Simulation summary

* Th₂As₂O in P2₁/c: r2SCAN meta-GGA cell volume V (Z = 4) 465.0 Å³
* In₂Ga₃AlP₄Sb₂ in Cm: PET-MAD-S 1.6 (machine-learned potential) volume of the unit cell 595.3 Å³, number of formula units Z 2
* MnVO3 in Cmcm: r²SCAN+U unit-cell volume (Z = 4) 296.4 Å³
* 1T-TiS₂: PET-MAD (a learned potential that was trained on r²SCAN), at its own relaxed structure and not DFT's conventional cell volume (3 atoms) 61.35 Å³
* hexagonal close-packed Al: SevenNet-0 (machine-learned potential) cell volume V (2 atoms) 32.91 Å³
* HfZrO4 in Pmmn: SevenNet-l3i5 (machine-learned potential) volume of the unit cell (12 atoms) 138.1 Å³
* Ag₃Zn₃Ga₂ in C2/m: PET-OMAD-S (machine-learned potential) (remark: doubtful: it relaxed to a cell whose proportions differ from the given one's by over 8%) unit cell volume (Z = 2) 253.0 Å³, volume per atom 15.81 Å³
* ZnBe(CN₂)₂ in I-42d: r2SCAN meta-GGA conventional cell volume (Z = 4) 355.8 Å³, volume per atom 11.12 Å³
* AgCu₂AsS₄ in Pmn2₁: GGA-PBEsol volume of the conventional unit cell (16 atoms) 302.9 Å³
* CsEuBi in P4/nmm: r²SCAN+rVV10 volume of the unit cell (6 atoms) 282.7 Å³
* CaSe₂ in I4/mcm: r2SCAN meta-GGA volume of the conventional unit cell (Z = 4) 295.0 Å³
* Cd₃ZnS₄ in R3m: r2SCAN meta-GGA volume of the conventional unit cell (hexagonal axes) 574.4 Å³, number of formula units Z 3
* IrTaNbO₇ in P2₁/c: r²SCAN+rVV10 unit-cell volume 454.8 Å³, number of formula units Z 4, volume per atom 11.37 Å³
* BaPt3 in R-3m: r2SCAN meta-GGA volume of the unit cell (hexagonal axes, Z = 9) 732.2 Å³, volume per atom 20.34 Å³
* Ni3In2Ag in P6/mmm: SG4 volume of the conventional unit cell (6 atoms) 98.55 Å³, volume per atom 16.42 Å³
* Li₄IrCu in I422: GGA-PBEsol unit cell volume (Z = 2) 183.3 Å³, volume per atom 15.28 Å³
* TbGa6 in P4/nbm: r2SCAN meta-GGA unit-cell volume 264.2 Å³, number of formula units Z 2
* AlTaW₄ in Cmmm: PET-OMAD-S (machine-learned potential) cell volume V 190.1 Å³, number of atoms in the cell 12
* Tb₃Ni₃As₄ in I-43d: GGA-PBE volume of the unit cell (Z = 4) 742.8 Å³
* Cd₂Hg₄Zn₆Te₅Se₇ in C2: MACE-MPA-0 (machine-learned potential) conventional cell volume (Z = 2) 1414 Å³, volume per atom 29.45 Å³
* CaYZn₄ in F-43m: PET-OMat-S (machine-learned potential) cell volume (24 atoms) 472.5 Å³
* HfMn₂O₆ in P-31m: r²SCAN+rVV10 (remark: not the ground state) unit cell volume 91.44 Å³, number of atoms in the cell 9, volume per atom 10.16 Å³
* MgPt5Pd2 in I4/mmm: LDA+SOC conventional cell volume (16 atoms) 232.0 Å³
* Cs₄CdZnPb₂ in C2/m: r2SCAN meta-GGA cell volume 747.7 Å³, number of atoms in the cell 16